hafnium zirconium cobalt silicide Hf2ZrCo2Si3 in Cmcm, #63 | DFT-r2SCAN | unit cell volume 486.1 Å³ | number of atoms in the cell 32
scandium selenide Sc4Se in Cmce, #64 | TM | cell volume V (Z = 4) 482.8 Å³
CaCo2O4 in P21/m | DFT-r2SCAN | cell volume (14 atoms) 149.1 Å³
strontium bismuth manganese oxide SrBiMn2O6 in I4mm, #107 | r2SCAN+rVV10 | volume of the conventional unit cell 229.6 Å³ | number of formula units Z 2